{"compound": "amorphous Si0.7P0.16Mg0.14O1.94", "method": "r2SCAN+rVV10", "remark": "a learned potential made the glass", "dielectric constant (electronic part)": 2.26, "static permittivity ε_s": 4.82}
{"compound": "Ba2PmMoO6", "space_group": "C2/m", "method": "r2SCAN+U", "DOS effective mass m_d* of the conduction band [m_e]": 1.8, "conduction band effective density of states N_c at 300 K [cm⁻³]": 6.3e+19, "energy distance to the next-lowest conduction band with the same spin orientation [eV]": 0.18, "m_h* [m_e]": 4.9, "hole DOS mass m_dh [m_e]": 9.9, "effective valence band density of states (300 K) [cm⁻³]": 7.9e+20}
{"compound": "Fm-3m TiN(100) on R-3m LaCuO2(01-12)", "method": "r2SCAN+rVV10 with HSE06 band edges", "remark": "this method failed a lab check: a barrier's change between two metals on one substrate", "barrier height Φ_Bn [eV]": 0.713, "barrier height Φ_Bp [eV]": 3.10}
{"compound": "film of ScSi (111) on Cu (100), fit 2", "method": "r2SCAN+rVV10", "separation work [J/m^2]": 2.64, "shortest interatomic distance across the interface [angstrom]": 2.25, "ΔΦ (film relative to the substrate) [eV]": -0.508}
{"compound": "Na2HPO4·H2O", "space_group": "P-1, triclinic", "method": "r2SCAN", "shortest H–O bond length [angstrom]": 0.98, "shortest P–O bond length [angstrom]": 1.52, "shortest Na–O bond length [angstrom]": 2.31}
{"compound": "Fm-3m PbS(110) on Pnma CaTiO3(100)", "method": "r2SCAN+rVV10", "separation work [J/m^2]": 0.548, "shortest interatomic distance across the interface [angstrom]": 2.39, "interfacial dipole shift [eV]": -0.147}
{"compound": "K2Pb(OH)6", "space_group": "R-3, rhombohedral", "system": "(11-20) face, half a plane of H termination above O, half a plane of H and O, from the bulk band edges", "method": "r2SCAN", "E_vac − E_CBM [eV]": 4.0}
{"compound": "La4SnSbN", "space_group": "Cmcm, orthorhombic", "method": "r2SCAN+rVV10", "main component V_zz of the EFG tensor at N [×10²¹ V/m²]": 3.60, "asymmetry parameter of the electric field gradient at N": 0.02, "magnitude of the N quadrupole coupling constant [MHz]": 1.78, "highest nuclear quadrupole resonance frequency of nitrogen [MHz]": 1.34}
{"compound": "Sc-Ru compound Sc3Ru", "space_group": "Immm, orthorhombic", "method": "r2SCAN", "R(450 nm) [%]": 47, "R(550 nm) [%]": 49, "R(633 nm) [%]": 45, "R(650 nm) [%]": 46}
{"compound": "LiNiF4", "space_group": "P21/c", "method": "r2SCAN+U", "DOS effective mass m_d* of the conduction band [m_e]": 5.8, "conduction band effective density of states N_c at 300 K [cm⁻³]": 3.5e+20, "energy distance to the next-lowest conduction band with the same spin orientation [eV]": 0.01, "ΔE from CBM to opposite-spin CBM [eV]": 1.42, "m_h* [m_e]": 2.9, "hole DOS mass m_dh [m_e]": 2.0}
{"compound": "zinc manganese telluride Zn2MnTe3", "space_group": "Cc, monoclinic", "system": "(010) face, ZnMnTe2 termination above ZnMnTe2, from the bulk band edges", "method": "HSE06", "E_vac − E_CBM [eV]": 3.2}
{"compound": "lithium calcium uranium telluride Li2CaUTe4", "space_group": "P2/m, monoclinic", "method": "r2SCAN+rVV10", "average volume per atom [Å³/atom]": 29}
{"compound": "zirconium ruthenium palladium antimonide Zr2RuPdSb2", "space_group": "I-42d, tetragonal", "method": "r2SCAN", "ε_s": 24}
{"compound": "IrSbAs", "space_group": "P2_1/c, monoclinic", "system": "Ir vacancy defect (VIr), in the growth that favours it most", "method": "r2SCAN with HSE06 band edges", "remark": "further charges may be stable", "defect formation energy at the valence band maximum (q = 0) [eV]": 2.96, "defect formation energy at the valence band maximum (q = -1) [eV]": 3.57, "defect formation energy at the valence band maximum (q = -2) [eV]": 4.54}
{"compound": "Y4Hf3O12", "space_group": "P-1", "system": "interstitial H", "method": "r2SCAN with HSE06 band edges", "transition level ε(-1/+1) measured from the VBM [eV]": 3.50, "transition level ε(-1/+1) measured down from the CBM [eV]": 2.62}
{"compound": "zinc tin selenide Zn2SnSe4", "space_group": "I-4, tetragonal", "method": "r2SCAN", "remark": "signs depend on the cell's orientation", "SHG coefficient d14 [pm/V]": -51.2, "SHG coefficient d31 [pm/V]": -8.74}